Calculated properties

crystal, space group, case, theory, result
Ag2Pa, R-3m, element: Pa, "PBEsol, harmonic", "lowest optical phonon at Γ (negative if imaginary) by PBEsol 55 cm⁻¹; highest phonon at Γ without the LO shift by PBEsol 151 cm⁻¹; lowest phonon among the waves that double the cell (negative if imaginary) by PBEsol 28 cm⁻¹; most imaginary phonon (negative, or 0 if there is none) by PBEsol 0 cm⁻¹; top of the phonon spectrum by PBEsol 159 cm⁻¹; mean phonon frequency by PBEsol 98 cm⁻¹"
CdPt2Sm2, P4/mbm, -, r2SCAN, volume 23 Å³/atom